Q: What does r²SCAN, against HSE06's band edges give for Te on S's site in MgBe2S3 in Cc?
A: The defect's donor level, below the conduction-band bottom is 3.38 eV and the defect's deepest level, from the nearer band edge is 0.73 eV.

Q: What does r²SCAN, against HSE06's band edges give for the point defect Na_Ba in Ba3PtZrSe4S2 in Cc?
A: The defect's donor level, below the conduction-band bottom is 1.99 eV, the defect's acceptor level, above the valence-band top is 0.37 eV, the defect's deepest level, from the nearer band edge is 0.37 eV, the peak of the defect's emission is 1.45 eV and the defect's classical barrier to capture is 1.21 eV.

Task: estimate the r²SCAN+rVV10, against HSE06's band edges result for the point defect P_Se in cinnabar-type HgSe.
Answer: defect's donor level, below the conduction-band bottom 0.97 eV, defect's acceptor level, above the valence-band top 0.45 eV and defect's deepest level, from the nearer band edge 0.45 eV

Task: estimate the r²SCAN, against HSE06's band edges result for the point defect H_i in Na2Nb2MoO6 in C222_1.
Answer: defect's donor level, below the conduction-band bottom 0.71 eV, defect's acceptor level, above the valence-band top 1.79 eV, defect's deepest level, from the nearer band edge 0.71 eV and formation energy of interstitial H⁺ at the valence-band top 1.60 eV

Task: estimate the r²SCAN+rVV10, against HSE06's band edges result for the point defect Mn_Sn in MgSnAsP in I2_12_12_1.
Answer: defect's donor level, below the conduction-band bottom 1.41 eV, defect's acceptor level, above the valence-band top 0.67 eV and defect's deepest level, from the nearer band edge 0.67 eV

Task: estimate the r²SCAN, against HSE06's band edges result for interstitial F in Bi2Mg4O9 in P-3c1.
Answer: defect's donor level, below the conduction-band bottom 0.83 eV, defect's acceptor level, above the valence-band top 2.02 eV and defect's deepest level, from the nearer band edge 1.29 eV

Task: estimate the a hydrogen-like model (on r²SCAN+rVV10's band mass) result for the point defect Cl_S in KSc3S5 in Pnma (remark: a hydrogen-like estimate).
Answer: defect's donor level, below the conduction-band bottom 0.06 eV and defect's deepest level, from the nearer band edge 0.06 eV

Task: estimate the a hydrogen-like model (on r²SCAN's band mass) result for the point defect Al_i in Hg3CdSe4 in Pmn2_1 (remark: a hydrogen-like estimate).
Answer: defect's donor level, below the conduction-band bottom 0.00 eV

Task: estimate the r²SCAN, against HSE06's band edges result for the point defect Li_i in BeCN2 in I-4m2.
Answer: defect's donor level, below the conduction-band bottom 1.67 eV, defect's acceptor level, above the valence-band top 3.34 eV and defect's deepest level, from the nearer band edge 1.67 eV

Q: What does r²SCAN, against HSE06's band edges give for the point defect H_i in GaHf2TaO8 in Imm2?
A: The defect's donor level, below the conduction-band bottom is 0.53 eV, the defect's acceptor level, above the valence-band top is 3.93 eV, the defect's deepest level, from the nearer band edge is 0.53 eV and the formation energy of interstitial H⁺ at the valence-band top, from H2 gas is -2.02 eV.

Q: What does r²SCAN, against HSE06's band edges give for the point defect O_i in β-TaON?
A: The defect's donor level, below the conduction-band bottom is 1.15 eV, the defect's acceptor level, above the valence-band top is 1.97 eV and the defect's deepest level, from the nearer band edge is 1.15 eV.

Task: estimate the r²SCAN, against HSE06's band edges result for the point defect Ce_Ta in K4BaTa6Si4O26 in Amm2.
Answer: defect's donor level, below the conduction-band bottom 3.88 eV, defect's acceptor level, above the valence-band top 0.95 eV and defect's deepest level, from the nearer band edge 0.95 eV